First-principles data

1. In3AlSbAs3 (Amm2): PET-OMAD-S (machine-learned potential) volume of the conventional unit cell (16 atoms) 453.9 Å³
2. La5Sb4S (I4/m, tetragonal): r2SCAN+rVV10 unit cell volume 658.8 Å³, number of formula units Z 2
3. Ti2Co3Cu3 intermetallic (Fmmm, orthorhombic): MACE-MPA-0 (machine-learned potential) volume of the unit cell 387.2 Å³, number of atoms in the cell 32
4. titanium germanide Ti9Ge (Cmcm, orthorhombic): r2SCAN meta-GGA cell volume V (Z = 4) 679.6 Å³, volume per atom 16.99 Å³
5. Li2NaPb (Fm-3m): DFT (PBEsol) cell volume V (Z = 4) 335.0 Å³, volume per atom 20.94 Å³
6. dhcp La (P63/mmc, hexagonal): r2SCAN+rVV10 conventional cell volume (4 atoms) 144.1 Å³, volume per atom 36.02 Å³
7. sodium gold sulfide NaAuS (Cmcm, orthorhombic): r2SCAN meta-GGA volume of the conventional unit cell 278.5 Å³, number of formula units Z 4
8. Hf3TaIr2Ge2 (Amm2): DFT (PBE) unit cell volume 291.2 Å³, number of atoms in the cell 16, volume per atom 18.20 Å³